Task: estimate the DFT (r2SCAN) result for Se4Ti2Zn (space group Fd-3m).
Answer: EFG asymmetry parameter η at the Se site 0.00

Q: What does r2SCAN+U+rVV10 give for CuF12Os2 (space group P-1)?
A: The EFG asymmetry parameter η at the Cu site is 0.99, the magnitude of the Cu quadrupole coupling constant is 132 MHz and the frequency of the uppermost Cu NQR line is 76.2 MHz.

Task: estimate the r2SCAN+rVV10 result for CaRhSrZn (space group R3m).
Answer: EFG asymmetry parameter η at the Rh site 0.00, EFG Vzz (Zn) 7.79 ×10²¹ V/m², EFG asymmetry parameter η at the Zn site 0.00, magnitude of the Zn quadrupole coupling constant 23.0 MHz and frequency of the uppermost Zn NQR line 6.89 MHz

Task: estimate the DFT (r2SCAN) result for Pd5AuSi (space group P4/mmm).
Answer: EFG asymmetry parameter η at the Si site 0.00

Q: What does DFT (r2SCAN) give for BiGaO4 (space group Cmmm)?
A: The EFG asymmetry parameter η at the Bi site is 0.99, the magnitude of the Bi quadrupole coupling constant is 219 MHz, the frequency of the uppermost Bi NQR line is 33.4 MHz, the EFG Vzz (Ga) is 3.69 ×10²¹ V/m² and the EFG asymmetry parameter η at the Ga site is 0.51.

Task: estimate the r2SCAN+U result for quadruple perovskite Cu3Mn4O12Sm (space group Im-3).
Answer: EFG asymmetry parameter η at the Mn site 0.00, magnitude of the Mn quadrupole coupling constant 8.78 MHz, frequency of the uppermost Mn NQR line 2.63 MHz, EFG Vzz (O) -8.21 ×10²¹ V/m², EFG asymmetry parameter η at the O site 0.88 and magnitude of the O quadrupole coupling constant 5.08 MHz

Task: estimate the r2SCAN+U result for NiHfF6 (space group Fm-3m).
Answer: EFG asymmetry parameter η at the F site 0.00

Q: What does DFT (r2SCAN) give for MoPt2Zn (space group P4/mmm)?
A: The EFG asymmetry parameter η at the Mo site is 0.00, the EFG Vzz (Zn) is -1.47 ×10²¹ V/m² and the EFG asymmetry parameter η at the Zn site is 0.00.

Q: What does r2SCAN+rVV10 give for ThIBr (space group P3m1)?
A: The EFG asymmetry parameter η at the Th site is 0.00 and the EFG asymmetry parameter η at the I site is 0.00.

Q: What does r2SCAN+rVV10 give for Na3PTe4 (space group I-43m)?
A: The EFG asymmetry parameter η at the Te site is 0.00.

Q: What does DFT (r2SCAN) give for As2LiPdSr (space group I-4m2)?
A: The EFG asymmetry parameter η at the As site is 0.80, the magnitude of the As quadrupole coupling constant is 149 MHz and the frequency of the uppermost As NQR line is 82.1 MHz.

Task: estimate the r2SCAN+U+rVV10 result for Cl6MnTl2 (space group Fm-3m).
Answer: EFG asymmetry parameter η at the Cl site 0.00, magnitude of the Cl quadrupole coupling constant 35.8 MHz and frequency of the uppermost Cl NQR line 17.9 MHz

Task: estimate the DFT (r2SCAN) result for MgO12Rh3Sr4 (space group Im-3m).
Answer: EFG asymmetry parameter η at the Rh site 0.00

Task: estimate the DFT (r2SCAN) result for AgAu7Zn2 (space group I4/mmm).
Answer: EFG asymmetry parameter η at the Ag site 0.00, EFG Vzz (Zn) -3.93 ×10²¹ V/m², EFG asymmetry parameter η at the Zn site 0.00, magnitude of the Zn quadrupole coupling constant 11.6 MHz and frequency of the uppermost Zn NQR line 3.48 MHz

Q: What does DFT (r2SCAN) give for B2Ir3Sm (space group P6/mmm)?
A: The EFG asymmetry parameter η at the B site is 0.00.

Q: What does DFT (r2SCAN) give for Ag2Ba3Sr (space group C2/m)?
A: The EFG asymmetry parameter η at the Sr site is 0.10.

Task: estimate the DFT (r2SCAN) result for HfMnPt2 (space group P4/mmm).
Answer: EFG asymmetry parameter η at the Hf site 0.00

Q: What does DFT (r2SCAN) give for Al3Hf3Ir2Pd (space group P-62m)?
A: The EFG asymmetry parameter η at the Hf site is 0.02, the EFG Vzz (Pd) is 9.33 ×10²¹ V/m² and the EFG asymmetry parameter η at the Pd site is 0.00.

Task: estimate the DFT (r2SCAN) result for Al4Ba2CuPt (space group Amm2).
Answer: EFG asymmetry parameter η at the Cu site 0.99, magnitude of the Cu quadrupole coupling constant 7.89 MHz and frequency of the uppermost Cu NQR line 4.54 MHz

Q: What does DFT (r2SCAN) give for Ba4CuO12Sb3 (space group Im-3m)?
A: The EFG asymmetry parameter η at the Sb site is 0.00, the magnitude of the Sb quadrupole coupling constant is 321 MHz and the frequency of the uppermost Sb NQR line is 96.2 MHz.

Task: estimate the DFT (r2SCAN) result for Rb4KCd3F12 (space group Im-3m).
Answer: EFG asymmetry parameter η at the Cd site 0.00

Q: What does r2SCAN+U give for F6HgMn (space group R-3)?
A: The EFG asymmetry parameter η at the Mn site is 0.00, the EFG Vzz (F) is 14.9 ×10²¹ V/m² and the EFG asymmetry parameter η at the F site is 0.33.

Q: What does DFT (r2SCAN) give for CuPdSi2Sr (space group I-4m2)?
A: The EFG asymmetry parameter η at the Cu site is 0.00, the magnitude of the Cu quadrupole coupling constant is 3.79 MHz, the frequency of the uppermost Cu NQR line is 1.90 MHz, the EFG Vzz (Si) is 1.93 ×10²¹ V/m² and the EFG asymmetry parameter η at the Si site is 0.05.

Q: What does DFT (r2SCAN) give for Fe2CoAuN (space group P4/mmm)?
A: The EFG asymmetry parameter η at the N site is 0.00 and the frequency of the uppermost N NQR line is 0.111 MHz.